| Crystal | Space group | Theory | Result |
|---|---|---|---|
| YAgBi2 | P4/nmm | r2SCAN+rVV10, from the Fermi surface | ⟨ħω_p⟩ 4.73 eV |
| MoNiP | P-62m | r²SCAN | ΔH_f -0.58 eV atom⁻¹ |